First-principles data

1. La7Bi3N2 (space group I4/mmm): r2SCAN+rVV10 reflectivity (450 nm) 37 %, reflectivity (550 nm) 33 %, reflectivity (633 nm) 27 %, reflectivity (650 nm) 26 %
2. CsAg<sub>3</sub>Se<sub>2</sub> (space group C2/m, No. 12): r2SCAN+rVV10 C46 7.1 GPa
3. ordered In<sub>0.75</sub>Al<sub>0.25</sub>Sb (space group P-43m, No. 215): r2SCAN fixed-lattice el-ph contribution to dE_g/dT at room temperature -0.22 meV/K, electron-phonon zero-point renormalization of the band gap (fixed lattice) -21 meV, vibrational correction to the static bandgap at room temperature without lattice expansion -73 meV
4. TaCoNiRh (space group Pmmm): r2SCAN Ta atomic magnetic moment μ(Ta) -0.20 μ_B, Co atomic magnetic moment μ(Co) 1.01 μ_B, Ni atomic magnetic moment μ(Ni) 0.20 μ_B, Rh atomic magnetic moment μ(Rh) 0.12 μ_B
5. Nb<sub>4</sub>AlC<sub>2</sub> (space group P6<sub>3</sub>/mmc, No. 194): PBEsol magnetic moment per atom 0.00 Bohr magnetons per atom
6. ordered Hf<sub>0.5</sub>Zr<sub>0.5</sub>Au (space group P4mm, No. 99): LDA formation energy per atom -0.58 eV/atom
7. La2MnO2 (space group I4/mmm): PET-OMat-S (machine-learned potential) (remark: not the ground state; doubtful: it relaxed to a cell whose proportions differ from the given one's by over 8%) polycrystalline shear modulus in the Voigt-Reuss-Hill approximation 24.08 GPa, polycrystalline Young's modulus (Hill) 58.01 GPa, elastic stiffness constant C<sub>11</sub> 80.52 GPa, elastic stiffness constant C<sub>12</sub> 29.38 GPa, elastic stiffness constant C<sub>13</sub> 20.15 GPa, elastic stiffness constant C<sub>33</sub> 31.39 GPa
8. MgRu on top of a-Al<sub>2</sub>O<sub>3</sub>: r2SCAN (remark: a learned potential made the glass) workfunction of the detached gate metal 3.287 eV, work of adhesion W<sub>ad</sub> for rigid separation 1.772 J/m^2
9. InGa<sub>2</sub>Te<sub>3</sub> (space group C2/m, No. 12), nanosheet, 2-layer-thick film: PET-OMAD-S+D3(BJ) (machine-learned potential) cleavage energy E<sub>cl</sub> 0.51 J/m^2
10. ordered InSb<sub>0.5</sub>P<sub>0.5</sub> (space group I-42d, No. 122): derived from AMSET without the carriers' screening of phonons (r2SCAN's bands fitted to HSE06's, with spin-orbit coupling), and from the phonons' Boltzmann equation (r2SCAN+rVV10) peak n-type ZT at room temperature with the calculated lattice thermal conductivity 0.02
11. type III KGdP<sub>4</sub>O<sub>12</sub>: r2SCAN abs(C<sub>Q</sub>) for Gd 145 MHz, highest ν<sub>NQR</sub>(Gd) 78.6 MHz
12. Ag<sub>4</sub>Se (space group I4/m, No. 87): r2SCAN worst-axis ρ<sub>0λ</sub> 55.2 ×10⁻¹⁶ Ω m²
13. Hf<sub>2</sub>IrAl<sub>3</sub> (space group P2<sub>1</sub>/m, No. 11), (0 1 3)-oriented surface: r2SCAN E<sub>vac</sub> − E<sub>F</sub> 4.45 eV
14. RbWF<sub>6</sub> (space group P-1, No. 2): r2SCAN+U C45 2.4 GPa, C46 1.4 GPa, C56 1.5 GPa
15. C12H10CoN6O6 (space group P21/c): r2SCAN+rVV10 shifted to the HSE06 gap refractive index extrapolated to infinite wavelength 1.70, ε<sub>∞</sub> 2.89, index of refraction n for 589 nm light 1.73, static electronic birefringence 0.226, birefringence Δn at 589 nm 0.250, Abbe coefficient 35
16. Mg<sub>4</sub>LaAl<sub>3</sub> (space group P4/mmm, No. 123), biaxial ε<sub>∥</sub> = -3%, (100) plane: r2SCAN cell volume per atom 23.1 Å3/atom
17. Sr<sub>4</sub>(CN<sub>2</sub>)N<sub>2</sub> (space group Pnma, No. 62), (1 0 1)-oriented surface, terminated by Sr over N, N (out of CN), Sr, C (out of CN) and 2 N: r2SCAN E<sub>surf</sub> 0.64 J/m^2
18. Sc2ZrZn6 (space group P6/mmm): r2SCAN electric field gradient (EFG) V<sub>zz</sub> at scandium nuclei -2.58 ×10²¹ V/m², η of the EFG at Sc 0.00, abs(C<sub>Q</sub>) for Sc 13.7 MHz, highest ν<sub>NQR</sub>(Sc) 2.94 MHz, electric field gradient (EFG) V<sub>zz</sub> at zirconium nuclei -8.93 ×10²¹ V/m², η of the EFG at Zr 0.00
19. Sc2Zn5Sn (space group Cmcm): r2SCAN ε<sub>1</sub> at 633 nm -2.1, Im(ε) at 633 nm 18
20. TlSmSiSe4 (space group P21/m): r2SCAN+rVV10 hole mass along the b-axis 0.43 m_e, valence-band hole effective mass at an angle of 17° to the reciprocal axis c* 2.0 m_e, valence-band hole effective mass at an angle of 17° to a 2.5 m_e
21. LaRu<sub>2</sub>BGe<sub>2</sub> (space group P4/mmm, No. 123): HSE06 (remark: doubtful: the average over energy may be far from the value at the Fermi level itself, and can even change the other way) N(E) within ~0.2 eV of E<sub>F</sub> 0.321 states/eV per atom
22. YMgInS<sub>4</sub> (space group Imma, No. 74), n-type carriers: HSE06 + spin-orbit coupling Seebeck coefficient (1e+18 cm⁻³ doping, 600 K) -390 μV K⁻¹, Seebeck coefficient (1e+19 cm⁻³ doping, 600 K) -202 μV K⁻¹, Seebeck coefficient (1e+20 cm⁻³ doping, 600 K) -67 μV K⁻¹
23. Sc<sub>2</sub>FePd<sub>9</sub> (space group P4/mmm, No. 123): r2SCAN worst-axis ρ<sub>0λ</sub> 21.9 ×10⁻¹⁶ Ω m², transport spin polarisation 16 %
24. Ca<sub>2</sub>PtInO<sub>6</sub> (space group P2<sub>1</sub>/c, No. 14): r2SCAN electric field gradient (EFG) V<sub>zz</sub> at calcium nuclei -2.72 ×10²¹ V/m², η of the EFG at Ca 0.37, abs(C<sub>Q</sub>) for Ca 2.69 MHz, highest ν<sub>NQR</sub>(Ca) 0.568 MHz, electric field gradient (EFG) V<sub>zz</sub> at indium nuclei -2.43 ×10²¹ V/m², η of the EFG at In 0.50